DFT results

LaCu2 in P6/mmm, (10-11) surface; the study of adsorption in HSE06+D4 (starting from r²SCAN's structures); adsorption energy of H by HSE06+D4: -0.81 eV
(110) orthorhombic Ag₃NbTe₂Se₂ surface in Cmm2; the study of adsorption in HSE06+D4 (starting from r²SCAN+rVV10's structures); adsorption energy of H by HSE06+D4: 1.07 eV
(01-12) corundum-type V₂O₃ surface; the study of adsorption in HSE06+D4 (starting from r²SCAN's structures); adsorption energy of H by HSE06+D4: 0.13 eV
NaRh4As3 in P4/mmm, (001) surface; the study of adsorption in HSE06+D4 (starting from r²SCAN's structures); adsorption energy of H by HSE06+D4: 0.08 eV; adsorption energy of CO by HSE06+D4: -0.47 eV; adsorption energy of H less that of CO by HSE06+D4: 0.55 eV
YAu3Ga in Pnma, (001) surface; the study of adsorption in HSE06+D4 (starting from r²SCAN's structures); adsorption energy of H by HSE06+D4: -0.22 eV; adsorption energy of CO by HSE06+D4: -0.86 eV; adsorption energy of H less that of CO by HSE06+D4: 0.64 eV
HfZrP in Pnnm, (100) surface; the study of adsorption in HSE06+D4 (starting from r²SCAN's structures); adsorption energy of H by HSE06+D4: -1.432 eV